First-principles data

[r²SCAN+rVV10] tetragonal La-Y-Bi compound LaYBi (I4/mmm, tetragonal): interband ε2 (3 eV) = 11, interband ε2 (5 eV) = 9.8
[r²SCAN+rVV10] La8SbAs3Te4 (R-3m): interband ε2 (3 eV) = 6.9, interband ε2 (5 eV) = 8.5
[DFT (r2SCAN)] rhombohedral thallium manganese selenide (TlMnSe2) (R-3m, rhombohedral): interband ε2 (3 eV) = 7.2, interband ε2 (5 eV) = 8.6
[DFT (r2SCAN)] monoclinic Sc6SbSe2S3 (C2/m, monoclinic): interband ε2 (0.5 eV) = 57, interband ε2 (0.75 eV) = 19, interband ε2 (1 eV) = 9.1, interband ε2 (1.25 eV) = 16, interband ε2 (1.5 eV) = 16, interband ε2 (2 eV) = 7.6
[r²SCAN+rVV10] Cs3Tl2Br5Cl2 (I4/mmm): interband ε2 (3 eV) = 1.2, interband ε2 (5 eV) = 0.78
[DFT (r2SCAN)] AlB2-type ScB2: interband ε2 (0.5 eV) = 0.00, interband ε2 (0.75 eV) = 0.00, interband ε2 (1 eV) = 0.12, interband ε2 (1.25 eV) = 1.1, interband ε2 (1.5 eV) = 2.6, interband ε2 (2 eV) = 7.4
[DFT (r2SCAN)] rhombohedral Sc-Mg-Au-Ga compound Sc2MgAu4Ga (R-3m, rhombohedral): interband ε2 (3 eV) = 11, interband ε2 (5 eV) = 7.9
[DFT (r2SCAN)] cubic Rh-Zn-Ga compound RhZn3Ga (P213, cubic): interband ε2 (0.5 eV) = 35, interband ε2 (0.75 eV) = 34, interband ε2 (1 eV) = 33, interband ε2 (1.25 eV) = 30, interband ε2 (1.5 eV) = 32, interband ε2 (2 eV) = 24
[DFT (r2SCAN)] monoclinic Pd-Ag-Au-In compound Pd2Ag2AuIn2 (C2/m, monoclinic): interband ε2 (0.5 eV) = 72, interband ε2 (0.75 eV) = 44, interband ε2 (1 eV) = 28, interband ε2 (1.25 eV) = 20, interband ε2 (1.5 eV) = 15, interband ε2 (2 eV) = 9.7
[r²SCAN+rVV10] tetragonal barium copper antimonide (BaCu2Sb3) (I4/mmm, tetragonal): interband ε2 (0.5 eV) = 27, interband ε2 (0.75 eV) = 19, interband ε2 (1 eV) = 19, interband ε2 (1.25 eV) = 17, interband ε2 (1.5 eV) = 17, interband ε2 (2 eV) = 15
[DFT (r2SCAN)] orthorhombic Nb-Mo-Ir compound Nb3MoIr4 (Pmmm, orthorhombic): interband ε2 (3 eV) = 28, interband ε2 (5 eV) = 14
[DFT (r2SCAN)] cubic V-Ni-Ga compound V6NiGa (Pm-3, cubic): interband ε2 (0.5 eV) = 91, interband ε2 (0.75 eV) = 76, interband ε2 (1 eV) = 68, interband ε2 (1.25 eV) = 53, interband ε2 (1.5 eV) = 52, interband ε2 (2 eV) = 31
[DFT (r2SCAN)] tetragonal palladium platinum phosphide (PdPt5P) (P4/mmm, tetragonal): interband ε2 (3 eV) = 13, interband ε2 (5 eV) = 6.4
[DFT (r2SCAN)] orthorhombic Ca-Cu-Ga compound CaCuGa (Imm2, orthorhombic): interband ε2 (3 eV) = 8.7, interband ε2 (5 eV) = 4.8
[DFT (r2SCAN)] hexagonal calcium iron silicide (CaFe3Si2) (P63/mmc, hexagonal): interband ε2 (3 eV) = 9.8, interband ε2 (5 eV) = 5.7
[DFT (r2SCAN)] LaPd2Ag (R-3m): interband ε2 (0.5 eV) = 44, interband ε2 (0.75 eV) = 32, interband ε2 (1 eV) = 20, interband ε2 (1.25 eV) = 11, interband ε2 (1.5 eV) = 10, interband ε2 (2 eV) = 14